Computed values

r2SCAN+rVV10 predicts that K2(SH)I (P2_1/m) has a crystal density of 2.59 g/cm^3, a signed distance to the hull of all other phases (positive above) of 5 meV per atom and a cohesion energy of 2.97 eV per atom.
r2SCAN predicts that RaSr4O5 (C2/m) has an average distance from the Ra site to its 6 nearest neighbors of 2.765 Å.
r2SCAN+rVV10 gives C7H6N4 (P2_1/c) an E_above_hull of 297 meV per atom, a cohesion energy of 5.02 eV per atom and a crystal density of 1.49 g/cm^3.
HSE06+SOC gives BiInSe2 (R3m) a σ/τ at zero doping and T = 300 K of 0.049 ×10¹⁸ per Ω m s, a σ/τ at zero doping and T = 600 K of 0.70 ×10¹⁸ per Ω m s and a σ/τ at zero doping and T = 900 K of 2.5 ×10¹⁸ per Ω m s.
HSE06 predicts that MnGa2Al6 (P-62m) has a lowest Γ-point phonon frequency excluding acoustic modes (imaginary reported as negative) of 84.78 cm^-1.
r2SCAN+SOC predicts that C6H5Ag2ClO5S (P21/c) has a spin splitting ΔEVB of 0.00 meV, a spin-splitting parameter α of the valence band of 0.00 eV Å, a spin-splitting energy ΔE (CB) of 0.00 meV and a conduction-band spin-splitting coefficient α of 0.00 eV Å.
r2SCAN with HSE06 band edges predicts that a Mg antisite on the Ti site in geikielite (MgTiO3) has a 0–0 transition energy for electron capture starting from charge state -1 of 3.45 eV, a relaxation energy for electron capture in charge state -1 of 1.24 eV, an average vibrational quantum for electron capture by a centre of charge -1 of 60 meV, a Huang–Rhys factor (lower bound) for electron capture in the -1 charge state of 20.8, a classical nonradiative multiphonon (NMP) barrier for electron capture in charge state -1 of 0.98 eV and an Eem (radiative e⁻ capture, initial charge -1) of 2.21 eV.
r2SCAN gives MoNi2Rh (I-4m2) a real relative permittivity (n² − k²) at 633 nm of 9.8 and an optical dielectric constant (imaginary part, 633 nm) of 40.